DFT results

We ran DFT (r2SCAN) on RbCN5O3 (P21/c) and found that its electron occupation of the 2p subshell per oxygen atom is 4.4 and its oxygen 2p band centre (filled states only, valence band top at zero) is -3.96 eV.
When ZnMo2O4 (Fd-3m) is calculated with r2SCAN+U, the net spin moment is 0.00 μB per atom.
We ran DFT (r2SCAN) on Pr5Ta2O12 (C2/m) and found that its CBM effective mass is 4.30 mₑ.
When a hexagonal GeO2(01-11) slab (O-terminated, with GeO beneath) is calculated with DFT (r2SCAN), the surface energy γ is 1.51 J m-2.
We ran r2SCAN+U on a CaMnO3(210) slab (Pnma) and found that its surface energy γ is 1.60 J m-2.
When La2Au3Zn (Fmmm) is calculated with DFT (r2SCAN), the C_abs/V of a small sphere in water (400–700 nm) is 35 μm²/μm³ and the C_abs/V of a small sphere in water (700–1350 nm) is 4.0 μm²/μm³.
We ran MACE-MPA-0 (machine-learned potential) on TiSiC2 (P63mc) and found that its bulk modulus B_0 is 136 GPa.
When Mg2Ag6In (P42/mnm) is calculated with DFT (r2SCAN), the V_zz(Mg) is 0.25 ×10²¹ V/m², the EFG asymmetry parameter η at the Mg site is 0.01, the magnitude of C_Q(Mg) is 1.22 MHz, the highest-frequency Mg NQR line is 0.366 MHz, the V_zz(In) is 2.05 ×10²¹ V/m² and the EFG asymmetry parameter η at the In site is 0.71.
We ran DFT (r2SCAN) on a NdMgGa(10-10) slab (P-62m) (Mg-terminated, with NdMgGa beneath) and found that its work function is 3.40 eV.
We ran r2SCAN+U on Zn2CoTeO6 (C2/c) and found that its maximum local magnetic moment is 2.59 μ_B, its magnetization is 0.00 T and its energy of the lowest non-ferromagnetic order relative to the ferromagnetic state is -3 meV per magnetic atom.
We ran rVV10 on trigonal Se (P3121) (+1% uniaxial deformation along [0001]) and found that its lowest zone-center optical phonon frequency (negative if imaginary) is 112.8 cm-1, its average lattice thermal conductivity at 300 K is 2.741 W/m·K, its κ_lat ⊥ c at 300 K is 1.605 W/m·K, its lattice thermal conductivity κ_L along c at 300 K is 5.014 W/m·K and its average κ_L at 300 K (isotopically pure) is 2.803 W/m·K. When unstrained Se (A8, P3121) is measured, the thermal conductivity is 4.52 W/(m K) (along c). When unstrained Se (P3121) is measured, the thermal conductivity is 2.04 W/(m K) (300 K). When unstrained Se (gray, P3121) is measured, the thermal conductivity is 1.31 W/(m K) (in the basal plane, 300 K).
We ran DFT (r2SCAN) on Zr5Pd9P7 (Amm2) and found that its absorptive part ε_2 of the interband dielectric function averaged from 800 to 2500 nm is 30.
When Ba3P3O10Br (P212121) is calculated with DFT (r2SCAN), the mean net atomic charge of Ba from Bader analysis is 1.69 e, the mean net atomic charge of P from Bader analysis is 3.87 e, the mean net atomic charge of O from Bader analysis is -1.59 e and the mean net atomic charge of Br from Bader analysis is -0.78 e.
We ran r2SCAN+rVV10 on Hf3AlN(001) deposited on CuS2(100) and found that its ideal work of separation is 3.89 J m-2, its smallest cross-interface atomic separation is 2.38 Å and its Φ(film) − Φ(substrate) is -1.61 eV.
When a La2RhCuZn4(100) slab (Amm2) (LaCu-terminated, with Zn beneath) is calculated with DFT (r2SCAN), the work function is 2.51 eV.
We ran HSE06 + spin-orbit coupling on chalcopyrite CuInS2 (I-42d) and found that its intrinsic Seebeck coefficient at 900 K with DOS scattering is -636 μV K⁻¹.
We ran hybrid DFT (HSE06) on LiCoFeO4 (Imma) and found that its calculated minimum direct energy gap is 3.07 eV.
We ran DFT (r2SCAN) on Sb-121 Mossbauer data on MgFe2SbO6 (P1) and found that its Sb Mössbauer shift δ (w.r.t. InSb) is 7.41 mm/s, its Sb quadrupole coupling constant is 0.90 mm/s, its V_zz(Sb) is -2.06 ×10²¹ V/m² and its EFG asymmetry parameter η at the Sb site is 0.45.
When cubic Laves phase LaNi2 is calculated with DFT (r2SCAN), the phonon energy at which the cumulative resistivity at 77 K reaches 50% of its total is 4.8 meV.
When a germanium-on-arsenic substitution (Ge_As) in As2Se3 (Pnma) (4c site (0.05, 0.25, 0.17)) is calculated with r2SCAN+rVV10 with HSE06 band edges (remark: The perfect crystal gains by a distortion that a defect or a carrier set off in another calculation, so it is probably unstable at 0 K, and these numbers are for the undistorted form), the (-/+) level relative to the valence band maximum is 0.43 eV and the (-/+) level's depth below the conduction band minimum is 0.85 eV.
When TiNi4Ga (C2/m) is calculated with DFT (r2SCAN), the Drude plasma frequency is 3.79 eV, the Fermi velocity v_F (rms) is 3.51 ×10⁵ m/s, the product of resistivity and mean free path is 12.5 ×10⁻¹⁶ Ω m², the plasma frequency along the direction where it is lowest is 3.38 eV, the ω_p,max is 4.16 eV and the ρλ product along the best axis is 10.4 ×10⁻¹⁶ Ω m².
When Y3Ni4Ge4 (Immm) is calculated with DFT (r2SCAN), the yttrium 4d density of states at the Fermi energy per eV per yttrium atom is 0.49, the nickel 3d density of states at the Fermi energy per eV per nickel atom is 0.64, the germanium 4s density of states at the Fermi energy per eV per germanium atom is 0.016 and the germanium 4p density of states at the Fermi energy per eV per germanium atom is 0.37.
When MoNiCu (P-6m2) is calculated with SevenNet-0 (machine-learned potential) (remark: without LO-TO splitting), the ω_max(Γ) is 236 cm-1.
We ran HSE06 + spin-orbit coupling on p-type conduction in ThNF (R-3m) and found that its S (300 K, doping 1e+18 cm⁻³) is 638 μV K⁻¹, its S (300 K, doping 1e+19 cm⁻³) is 439 μV K⁻¹, its S (300 K, doping 1e+20 cm⁻³) is 241 μV K⁻¹ and its S (300 K, doping 1e+21 cm⁻³) is 61 μV K⁻¹.